At the r²SCAN level, ZrCoGa₅ [P4/mmm] shows an orbital-resolved DOS at E_F for Zr 4d (eV⁻¹ per Zr atom) of 0.54, an orbital-resolved DOS at E_F for Co 3d (eV⁻¹ per Co atom) of 0.55, an orbital-resolved DOS at E_F for Ga 4s (eV⁻¹ per Ga atom) of 0.044 and an orbital-resolved DOS at E_F for Ga 4p (eV⁻¹ per Ga atom) of 0.16.

At the r²SCAN level, Ta₅Nb₅Ir₂ [C2/m] shows an orbital-resolved DOS at E_F for Ta 5d (eV⁻¹ per Ta atom) of 0.45, an orbital-resolved DOS at E_F for Nb 4d (eV⁻¹ per Nb atom) of 0.43 and an orbital-resolved DOS at E_F for Ir 5d (eV⁻¹ per Ir atom) of 0.31.

At the r²SCAN level, Li₂B₂₄C [P4̄n2] shows an orbital-resolved DOS at E_F for B 2p (eV⁻¹ per B atom) of 0.17 and an orbital-resolved DOS at E_F for C 2p (eV⁻¹ per C atom) of 0.53.

At the r²SCAN level, La₅Ag₅Zn₂ [C2/m] shows an orbital-resolved DOS at E_F for La 5d (eV⁻¹ per La atom) of 1.34, an orbital-resolved DOS at E_F for La 4f (eV⁻¹ per La atom) of 0.14, an orbital-resolved DOS at E_F for Ag 4d (eV⁻¹ per Ag atom) of 0.053 and an orbital-resolved DOS at E_F for Zn 3d (eV⁻¹ per Zn atom) of 0.008.

At the r²SCAN level, Au₈In₃Ga₂ [C2/m] shows an orbital-resolved DOS at E_F for Au 5d (eV⁻¹ per Au atom) of 0.084, an orbital-resolved DOS at E_F for In 5s (eV⁻¹ per In atom) of 0.14, an orbital-resolved DOS at E_F for In 5p (eV⁻¹ per In atom) of 0.32, an orbital-resolved DOS at E_F for Ga 4s (eV⁻¹ per Ga atom) of 0.12 and an orbital-resolved DOS at E_F for Ga 4p (eV⁻¹ per Ga atom) of 0.35.

At the r2SCAN+U level, 6H-BaCrO3 [P63/mmc] shows an orbital-resolved DOS at E_F for Ba 5d (eV⁻¹ per Ba atom) of 0.032, an orbital-resolved DOS at E_F for Cr 3d (eV⁻¹ per Cr atom) of 0.47 and an orbital-resolved DOS at E_F for O 2p (eV⁻¹ per O atom) of 0.14.

At the r²SCAN level, Mn₂VSe₄ [C2/m] shows an orbital-resolved DOS at E_F for Mn 3d (eV⁻¹ per Mn atom) of 0.20, an orbital-resolved DOS at E_F for V 3d (eV⁻¹ per V atom) of 0.88 and an orbital-resolved DOS at E_F for Se 4p (eV⁻¹ per Se atom) of 0.35.

According to r²SCAN, Sc₂Ni₁₂Si₇ [P3̄] has an orbital-resolved DOS at E_F for Sc 3d (eV⁻¹ per Sc atom) of 0.56, an orbital-resolved DOS at E_F for Ni 3d (eV⁻¹ per Ni atom) of 0.26 and an orbital-resolved DOS at E_F for Si 3p (eV⁻¹ per Si atom) of 0.18.

According to r²SCAN, Zr₂PdPtCu₂In₂ [P4̄m2] has an orbital-resolved DOS at E_F for Zr 4d (eV⁻¹ per Zr atom) of 0.78, an orbital-resolved DOS at E_F for Pd 4d (eV⁻¹ per Pd atom) of 0.13, an orbital-resolved DOS at E_F for Pt 5d (eV⁻¹ per Pt atom) of 0.22, an orbital-resolved DOS at E_F for Cu 3d (eV⁻¹ per Cu atom) of 0.14, an orbital-resolved DOS at E_F for In 5s (eV⁻¹ per In atom) of 0.013 and an orbital-resolved DOS at E_F for In 5p (eV⁻¹ per In atom) of 0.26.

At the r²SCAN level, ScRu₂Ga [P4/mmm] shows an orbital-resolved DOS at E_F for Sc 3d (eV⁻¹ per Sc atom) of 0.20, an orbital-resolved DOS at E_F for Ru 4d (eV⁻¹ per Ru atom) of 1.25, an orbital-resolved DOS at E_F for Ga 4s (eV⁻¹ per Ga atom) of 0.021 and an orbital-resolved DOS at E_F for Ga 4p (eV⁻¹ per Ga atom) of 0.18.

At the r2SCAN+U level, BiFeTaO₆ [P4₂nm] shows an orbital-resolved DOS at E_F for Bi 6s (eV⁻¹ per Bi atom) of 0.13, an orbital-resolved DOS at E_F for Bi 6p (eV⁻¹ per Bi atom) of 0.006, an orbital-resolved DOS at E_F for Fe 3d (eV⁻¹ per Fe atom) of 0.027, an orbital-resolved DOS at E_F for Ta 5d (eV⁻¹ per Ta atom) of 0.045 and an orbital-resolved DOS at E_F for O 2p (eV⁻¹ per O atom) of 0.053.

At the r²SCAN level, Ag₂ZnIn [P4/mmm] shows an orbital-resolved DOS at E_F for Ag 4d (eV⁻¹ per Ag atom) of 0.037, an orbital-resolved DOS at E_F for Zn 3d (eV⁻¹ per Zn atom) of 0.003, an orbital-resolved DOS at E_F for In 5s (eV⁻¹ per In atom) of 0.11 and an orbital-resolved DOS at E_F for In 5p (eV⁻¹ per In atom) of 0.27.

According to r²SCAN, HfMn6Ga6 [Imm2] has an orbital-resolved DOS at E_F for Hf 5d (eV⁻¹ per Hf atom) of 0.57, an orbital-resolved DOS at E_F for Mn 3d (eV⁻¹ per Mn atom) of 0.46, an orbital-resolved DOS at E_F for Ga 4s (eV⁻¹ per Ga atom) of 0.030 and an orbital-resolved DOS at E_F for Ga 4p (eV⁻¹ per Ga atom) of 0.19.

At the r²SCAN level, TaFe4Pt [F-43m] shows an orbital-resolved DOS at E_F for Ta 5d (eV⁻¹ per Ta atom) of 0.44, an orbital-resolved DOS at E_F for Fe 3d (eV⁻¹ per Fe atom) of 0.26 and an orbital-resolved DOS at E_F for Pt 5d (eV⁻¹ per Pt atom) of 0.13.

At the r²SCAN level, Ba2CaAg6 [P6/mmm] shows an orbital-resolved DOS at E_F for Ba 5d (eV⁻¹ per Ba atom) of 0.50, an orbital-resolved DOS at E_F for Ca 3d (eV⁻¹ per Ca atom) of 0.28 and an orbital-resolved DOS at E_F for Ag 4d (eV⁻¹ per Ag atom) of 0.022.

At the r²SCAN level, Ba5PdAg [P21/m] shows an orbital-resolved DOS at E_F for Ba 5d (eV⁻¹ per Ba atom) of 0.67, an orbital-resolved DOS at E_F for Pd 4d (eV⁻¹ per Pd atom) of 0.029 and an orbital-resolved DOS at E_F for Ag 4d (eV⁻¹ per Ag atom) of 0.017.

According to r²SCAN, V4Cr5Al [P4/mmm] has an orbital-resolved DOS at E_F for V 3d (eV⁻¹ per V atom) of 0.96, an orbital-resolved DOS at E_F for Cr 3d (eV⁻¹ per Cr atom) of 0.57 and an orbital-resolved DOS at E_F for Al 3p (eV⁻¹ per Al atom) of 0.22.

According to r²SCAN, Sc₈Ni₃ [C2/m] has an orbital-resolved DOS at E_F for Sc 3d (eV⁻¹ per Sc atom) of 0.69 and an orbital-resolved DOS at E_F for Ni 3d (eV⁻¹ per Ni atom) of 0.30.

At the r2SCAN+rVV10 level, K₂YPaS₄ [P2/m] shows an orbital-resolved DOS at E_F for Y 4d (eV⁻¹ per Y atom) of 0.17, an orbital-resolved DOS at E_F for Pa 6d (eV⁻¹ per Pa atom) of 0.43, an orbital-resolved DOS at E_F for Pa 5f (eV⁻¹ per Pa atom) of 1.29 and an orbital-resolved DOS at E_F for S 3p (eV⁻¹ per S atom) of 0.025.

At the r²SCAN level, UPdPt₆ [P4/mmm] shows an orbital-resolved DOS at E_F for U 6d (eV⁻¹ per U atom) of 0.16, an orbital-resolved DOS at E_F for U 5f (eV⁻¹ per U atom) of 1.10, an orbital-resolved DOS at E_F for Pd 4d (eV⁻¹ per Pd atom) of 0.58 and an orbital-resolved DOS at E_F for Pt 5d (eV⁻¹ per Pt atom) of 0.58.

At the r²SCAN level, Y₃Ir₈B₆ [Fmmm] shows an orbital-resolved DOS at E_F for Y 4d (eV⁻¹ per Y atom) of 0.36, an orbital-resolved DOS at E_F for Ir 5d (eV⁻¹ per Ir atom) of 0.11 and an orbital-resolved DOS at E_F for B 2p (eV⁻¹ per B atom) of 0.064.

According to r²SCAN, V₂CrMn₃ [P4/mmm] has an orbital-resolved DOS at E_F for V 3d (eV⁻¹ per V atom) of 0.27, an orbital-resolved DOS at E_F for Cr 3d (eV⁻¹ per Cr atom) of 0.33 and an orbital-resolved DOS at E_F for Mn 3d (eV⁻¹ per Mn atom) of 0.18.

At the r2SCAN+rVV10 level, Ba₂CaPd₃Sb₄ [P4̄m2] shows an orbital-resolved DOS at E_F for Ba 5d (eV⁻¹ per Ba atom) of 0.24, an orbital-resolved DOS at E_F for Ca 3d (eV⁻¹ per Ca atom) of 0.31, an orbital-resolved DOS at E_F for Pd 4d (eV⁻¹ per Pd atom) of 0.37, an orbital-resolved DOS at E_F for Sb 5s (eV⁻¹ per Sb atom) of 0.025 and an orbital-resolved DOS at E_F for Sb 5p (eV⁻¹ per Sb atom) of 0.50.

According to r²SCAN, MoRu2Zn [P4/mmm] has an orbital-resolved DOS at E_F for Mo 4d (eV⁻¹ per Mo atom) of 1.07, an orbital-resolved DOS at E_F for Ru 4d (eV⁻¹ per Ru atom) of 0.58 and an orbital-resolved DOS at E_F for Zn 3d (eV⁻¹ per Zn atom) of 0.018.

According to r²SCAN, Mg₂Ag₅Al₅ [Pmmm] has an orbital-resolved DOS at E_F for Ag 4d (eV⁻¹ per Ag atom) of 0.052 and an orbital-resolved DOS at E_F for Al 3p (eV⁻¹ per Al atom) of 0.37.

At the r2SCAN+rVV10 level, BaRh₄Sb₁₂ [Im3̄] shows an orbital-resolved DOS at E_F for Ba 5d (eV⁻¹ per Ba atom) of 0.29, an orbital-resolved DOS at E_F for Rh 4d (eV⁻¹ per Rh atom) of 0.67, an orbital-resolved DOS at E_F for Sb 5s (eV⁻¹ per Sb atom) of 0.11 and an orbital-resolved DOS at E_F for Sb 5p (eV⁻¹ per Sb atom) of 0.27.

According to r²SCAN, Pt2AuIn2 [Immm] has an orbital-resolved DOS at E_F for Pt 5d (eV⁻¹ per Pt atom) of 0.27, an orbital-resolved DOS at E_F for Au 5d (eV⁻¹ per Au atom) of 0.087, an orbital-resolved DOS at E_F for In 5s (eV⁻¹ per In atom) of 0.083 and an orbital-resolved DOS at E_F for In 5p (eV⁻¹ per In atom) of 0.33.

At the r2SCAN+rVV10 level, La₄AsTe₂Se [P2/m] shows an orbital-resolved DOS at E_F for Se 4p (eV⁻¹ per Se atom) of 0.042.

According to r²SCAN, CaPd₃Au [Imma] has an orbital-resolved DOS at E_F for Ca 3d (eV⁻¹ per Ca atom) of 0.11, an orbital-resolved DOS at E_F for Pd 4d (eV⁻¹ per Pd atom) of 0.49 and an orbital-resolved DOS at E_F for Au 5d (eV⁻¹ per Au atom) of 0.079.

At the r²SCAN level, Zr₂(PO₄)₃ [R3̄c] shows an orbital-resolved DOS at E_F for Zr 4d (eV⁻¹ per Zr atom) of 0.021, an orbital-resolved DOS at E_F for P 3p (eV⁻¹ per P atom) of 0.004 and an orbital-resolved DOS at E_F for O 2p (eV⁻¹ per O atom) of 0.68.

According to r²SCAN, cubic perovskite SrTaO3 [Pm-3m] has an orbital-resolved DOS at E_F for Sr 4d (eV⁻¹ per Sr atom) of 0.065, an orbital-resolved DOS at E_F for Ta 5d (eV⁻¹ per Ta atom) of 0.89 and an orbital-resolved DOS at E_F for O 2p (eV⁻¹ per O atom) of 0.046.

According to r²SCAN, ScZrIn [P6₃/mmc] has an orbital-resolved DOS at E_F for Sc 3d (eV⁻¹ per Sc atom) of 0.39, an orbital-resolved DOS at E_F for Zr 4d (eV⁻¹ per Zr atom) of 0.57, an orbital-resolved DOS at E_F for In 5s (eV⁻¹ per In atom) of 0.005 and an orbital-resolved DOS at E_F for In 5p (eV⁻¹ per In atom) of 0.17.